Computed values

Calculations on Cu2GeSe2S [#36] with DFT-r2SCAN yield a bulk over shear modulus of 2.23, a longitudinal sound speed of 4.63 km/s, a transverse sound speed of 2.45 km/s, a mean sound speed of 2.74 km/s, a Debye temperature of 299 K and a minimum lattice thermal conductivity of 0.71 W/(m K). With DFT-r2SCAN, we obtain for La2Ni4AuSi3 [#115] a plasma frequency of 4.06 eV, a rms Fermi velocity of 3.80 ×10⁵ m/s, a resistivity times mean free path of 12.4 ×10⁻¹⁶ Ω m², a lowest plasma frequency of 2.56 eV, a highest plasma frequency of 4.64 eV and a resistivity times mean free path along best axis of 9.72 ×10⁻¹⁶ Ω m². Calculations on orthorhombic BiVO4(010) on a HfO2(010) [Pbca] substrate with r²SCAN+rVV10 with HSE06 band edges yield a valence offset (film less substrate) of 0.39 eV and a conduction offset (film less substrate) of -2.07 eV. With DFT-HSE06, we obtain for PuIBrF [#160] a calculated least direct gap of 2.68 eV.